We ran r2SCAN meta-GGA on TiTaSi [P-62m] and found that its unit-cell volume (9 atoms) is 140.8 Å³.